Calculated properties

Calculations on Co3NbO8 (P1) with r²SCAN+U yield a cell volume per atom of 10.4 Å^3/atom.
With r²SCAN+SOC, we obtain for holes in InGa7N8 (Cm) a thermoelectric power at 300 K and a carrier density of 1e+18 cm⁻³ of 618 μV K⁻¹, a thermoelectric power at 300 K and a carrier density of 1e+19 cm⁻³ of 421 μV K⁻¹, a thermoelectric power at 300 K and a carrier density of 1e+20 cm⁻³ of 231 μV K⁻¹ and a thermoelectric power at 300 K and a carrier density of 1e+21 cm⁻³ of 86 μV K⁻¹.
With r²SCAN, we obtain for MgAu4Zn2Sn (R-3m) a density of states at the Fermi level with spin-orbit coupling of 0.31 per eV per atom.
With r²SCAN, we obtain for BaNbF7 (P21/m) a cell volume per atom of 14.5 Å^3/atom.
Calculations on PdCr(NH3)4O4 (I41/amd) with r²SCAN+rVV10 shifted to the HSE06 gap yield a photon energy hν at the 1 per micron onset of direct absorption of 4.09 eV, a theoretical E_onset − E_g of 0.05 eV, a photon energy hν at the 10 per micron onset of direct absorption of 4.51 eV, an absorption coefficient at 589 nm from direct transitions of 0.00 per μm and a η_max of an ideal 0.5 μm thick solar cell (direct transitions only) of 0.0 %.
With HSE06+SOC, we obtain for ZrGeSe3S (Cmc21) an intrinsic thermopower at 600 K with a scattering rate proportional to the density of states of 700 μV K⁻¹ and an intrinsic thermopower at 900 K with a scattering rate proportional to the density of states of 482 μV K⁻¹.
Calculations on the Zr6MnZn5 (101) surface (P4/mmm) with r²SCAN yield a vacuum work function of 3.89 eV.
Calculations on ScRh2Si3 (I4/mmm) with r²SCAN yield an electronic DOS at the Fermi energy of 0.38 per eV per atom.
With r²SCAN+D4, we obtain for TaTe2 (R3m) a site magnetic moment (max.) of 0.47 μ_B, a net magnetization of 0.00 T and a lowest energy among non-FM spin configurations, referenced to FM of -13 meV per magnetic atom.
Calculations on N_{O} in Sr2LaGaO5 (Fmmm) (16m site at (0, 0.15, 0.15)) with HSE06 yield a (+2/+3) level relative to the valence band maximum of 0.77 eV and a (+2/+3) level's depth below the conduction band minimum of 4.22 eV.
Calculations on CdSeCl (P2/m) with r²SCAN+rVV10 yield an average Bader volume of Cd of 19.8 Å³, an average Bader volume of Se of 30.3 Å³ and an average Bader volume of Cl of 31.1 Å³.
Calculations on n-type carriers in MgZnSe2 (Pmc21) with r²SCAN+SOC yield a maximum S²σ/τ at 300 K of 1.7 ×10¹⁰ W/(m K² s), a maximum S²σ/τ at 600 K of 4.7 ×10¹⁰ W/(m K² s) and a maximum S²σ/τ at 900 K of 8.5 ×10¹⁰ W/(m K² s).
Calculations on Pd6AlSb (Amm2) with HSE06 yield a theoretical E_g of 0.00 eV.
Calculations on 4H-SiC (P63mc) (under +3.6% shear between [1-100] and [0001]) with MACE-MPA-0 (machine-learned potential) yield a strain energy of 5.786 meV/atom and a shear stress τ of 4.876 GPa.
With r²SCAN, we obtain for ScAgIn (P63/mmc) a scandium site moment of 0.27 μ_B.
Calculations on LiCrZrS4 (Imma) with r²SCAN yield an electron effective mass m_e* along the b direction of 0.33 m₀, an effective mass of electrons along the crystallographic a axis of 0.77 m₀ and a conduction-band effective mass along c of 3.1 m₀.